Simulation summary

When CdBiF6 (space group P42/m) is calculated with DFT (r2SCAN), the net moment is 0.00 μB/formula unit. We ran DFT (PBEsol) on Ni5Pd (space group Cmmm) and found that its total spin moment per formula unit is 3.60 μB. We ran DFT (r2SCAN) on CaRhAs (space group P213) and found that its total spin moment is 0.00 μB per formula unit. We ran r2SCAN+rVV10 on Na2Ag2I (space group R-3m) and found that its magnetic moment per formula unit is 0.00 μB. We ran DFT (PBEsol) on VBaF6 (space group R-3m) (remark: another spin order may be lower) and found that its net moment is 1.00 μB/formula unit. When Fe3NaO5 (space group Pnnm) is calculated with r2SCAN+U, the total magnetic moment per formula unit is 0.00 μB. We ran hybrid DFT (HSE06) on CoAgCs2F6 (space group Fm-3m) (remark: other calculations of this phase find no net moment) and found that its total spin moment is 4.0 μB per formula unit. We ran DFT (PBE) on AgCs2I3 (space group Cmc21) and found that its total magnetic moment is 0.00 μB per formula unit.